DFT results

Crystal & Space group & Functional & Remark & Result \\
\hline
Cd$_{2}$MgO$_{3}$ & Cmc2$_{1}$ & CHGNet 0.3.0 (machine-learned potential) & - & unit cell volume 348.4 Å³; number of atoms in the cell 24; volume per atom 14.52 Å³ \\
InO$_{3}$Sc & R32 & PBEsol & - & conventional cell volume (hexagonal axes, 30 atoms) 366.4 Å³ \\
KCaBe4As4 & Cmmm & r2SCAN & - & unit cell volume 362.2 Å³; number of formula units Z 2 \\
AlB$_{4}$Cr$_{3}$ & Pmmm & r2SCAN & - & volume of the conventional unit cell (Z = 1) 69.84 Å³; volume per atom 8.730 Å³ \\
CrRu$_{3}$ & Pm$\bar{3}$m & BEEF-vdW & - & cell volume 53.93 Å³; number of formula units Z 1 \\
Er3Ru2GaGe2 & C2/m & r2SCAN & - & unit-cell volume (Z = 4) 625.0 Å³ \\
Ir4Ni4Ge3Si5 & Pm & r2SCAN & - & cell volume V 219.5 Å³; number of formula units Z 1; volume per atom 13.72 Å³ \\
3R-silver aluminate & - & PET-MAD-S 1.6 (machine-learned potential) & - & volume of the unit cell (hexagonal axes, Z = 3) 132.3 Å³; volume per atom 11.02 Å³ \\
Cd$_{4}$MgTe$_{6}$Zn & Cm & PBE & - & unit cell volume (24 atoms) 834.1 Å³ \\
CrO$_{4}$Zr & P1 & r2SCAN+U & - & cell volume 266.6 Å³; number of formula units Z 4 \\
GaTeI & Pnnm & r2SCAN+rVV10 & - & unit cell volume 415.9 Å³; number of atoms in the cell 12 \\
GaO$_{6}$TlY$_{2}$ & R3 & MACE-MPA-0 (machine-learned potential) & - & conventional cell volume (hexagonal axes) 407.1 Å³; number of formula units Z 3 \\
BaGa$_{2}$MgZn$_{2}$ & P$\bar{3}$m1 & PBEsol+D3(BJ) & - & unit cell volume 123.3 Å³; number of formula units Z 1 \\
GaO$_{4}$SrY & I4mm & MACE-MPA-0+D3(BJ) (machine-learned potential) & - & cell volume V (Z = 2) 177.3 Å³ \\
potassium triniobate & Cmcm & vdW-DF3-opt2 & - & unit cell volume (Z = 4) 722.4 Å³ \\
Co$_{3}$Ni$_{3}$PdZn & P4mm & CHGNet 0.3.0 (machine-learned potential) & - & unit-cell volume (8 atoms) 94.96 Å³ \\
RuSn$_{2}$ & I4/mcm & r2SCAN+SOC & - & conventional cell volume (12 atoms) 234.7 Å³; volume per atom 19.56 Å³ \\
TiGe2O6 & C222 & PET-OMat-S (machine-learned potential) & - & volume of the conventional unit cell (Z = 2) 326.2 Å³ \\
TcO3 & Pm-3m & PBE & doubtful & conventional cell volume 53.16 Å³; number of formula units Z 1 \\
Au$_{2}$PdZn & I$\bar{4}$m2 & HSE06 & - & cell volume V (Z = 2) 128.1 Å³ \\
AuBaGa$_{3}$ & I4mm & r2SCAN & - & unit cell volume (10 atoms) 226.1 Å³; volume per atom 22.61 Å³ \\
Al$_{2}$AuGaLa & Imm2 & PET-OMat-S (machine-learned potential) & - & volume of the unit cell (10 atoms) 210.3 Å³ \\
SnN2 & Pa-3 & r2SCAN & - & unit cell volume 131.6 Å³; number of formula units Z 4 \\
Co$_{4}$GdLaLu$_{2}$Si$_{4}$ & Imm2 & HSE06 & doubtful: it relaxed to a cell whose proportions differ from the given one's by over 8% & unit cell volume 429.6 Å³; number of atoms in the cell 24; volume per atom 17.90 Å³ \\